1. H-phase Ti2AlN: PET-MAD-S 1.6 (machine-learned potential) volume of the unit cell 105.2 Å³, number of atoms in the cell 8
2. Sc12Ni6Pd (space group Im-3): r2SCAN meta-GGA volume of the unit cell (38 atoms) 711.7 Å³, volume per atom 18.73 Å³